crystal; symmetry; functional; result
NaAgPdBr6; R3; r2SCAN+rVV10; "ρ 5.02 g cm⁻³; energy relative to competing phases 6 meV per atom; cohesive energy per atom 2.63 eV/atom"
TlCuO2; R-3m; r²SCAN; "ρ 8.15 g cm⁻³; energy relative to competing phases 106 meV per atom; cohesive energy per atom 3.57 eV/atom; electronic density of states at the Fermi level N(EF) 0.26 per eV per atom"
Y4NiMn3O12; P-1; r2SCAN+rVV10; "ρ 5.87 g cm⁻³; energy relative to competing phases 4 meV per atom; cohesive energy per atom 6.35 eV/atom; electronic density of states at the Fermi level N(EF) 0.03 per eV per atom"
Sr2Ru3O10; C2/m; r²SCAN; "ρ 5.48 g cm⁻³; energy relative to competing phases 76 meV per atom; cohesive energy per atom 5.04 eV/atom"
anti-CdCl2-type diyttrium carbide; -; r2SCAN+rVV10; "ρ 4.58 g cm⁻³; energy relative to competing phases -66 meV per atom; cohesive energy per atom 5.89 eV/atom; electronic density of states at the Fermi level N(EF) 0.41 per eV per atom"
Se6I2; C2; r2SCAN+rVV10; "ρ 4.73 g cm⁻³; energy relative to competing phases 41 meV per atom; cohesive energy per atom 2.35 eV/atom"
Ba4Ti2O5Cl4; P4/mmm; r2SCAN+U; "ρ 4.85 g cm⁻³; energy relative to competing phases 69 meV per atom"
Hf2Pb; P4/nmm; r2SCAN+rVV10; "ρ 12.70 g cm⁻³; cohesive energy per atom 5.46 eV/atom; electronic density of states at the Fermi level N(EF) 0.81 per eV per atom"